Computed values

* Zn3Ag5La2 in No. 72: DFT-r2SCAN g(EF) 0.51 per eV per atom
* Pt2YLa in No. 38: DFT-r2SCAN g(EF) 0.64 per eV per atom
* Ba5PdI4 in C2/m: r²SCAN+rVV10 g(EF) 0.37 per eV per atom
* TaZrHf2N in No. 123: DFT-r2SCAN g(EF) 0.53 per eV per atom
* In4Au3PtSr2 in No. 115: DFT-r2SCAN g(EF) 0.46 per eV per atom
* MnP-type palladium monogermanide in No. 62: DFT-r2SCAN g(EF) 0.26 per eV per atom
* Ir3MgLa2P4 in No. 115: DFT-r2SCAN g(EF) 0.33 per eV per atom
* PtPd2CuO6 in No. 65: r²SCAN+U g(EF) 0.15 per eV per atom